Na2MgMn2O6 (C2/m) by r2SCAN+U shifted to the HSE06 gap -> energy at which direct absorption first reaches 1 per micrometre 4.00 eV, calculated optical absorption onset relative to Eg 0.19 eV, energy at which direct absorption first reaches 10 per micrometre 4.08 eV, 589 nm absorption coefficient due to k-conserving transitions 0.00 per μm, maximum theoretical PV efficiency for a 0.5-micrometer-thick absorber (direct absorption only) 0.0 %
trigonal Ca6 Cl2 I1 N3 (No. 164) by r2SCAN shifted to the HSE06 gap -> energy at which direct absorption first reaches 1 per micrometre 3.54 eV, calculated optical absorption onset relative to Eg 0.22 eV, energy at which direct absorption first reaches 10 per micrometre 3.97 eV, 589 nm absorption coefficient due to k-conserving transitions 0.00 per μm, maximum theoretical PV efficiency for a 0.5-micrometer-thick absorber (direct absorption only) 1.0 %